Calculated properties

At the DFT (r2SCAN) level, KCaI2Br (space group P1) (biaxial ε∥ = +1%, (001) plane) shows an energy relative to the unstrained cell of 0.626 meV/atom and a mean in-plane stress, positive in tension of 0.238 GPa.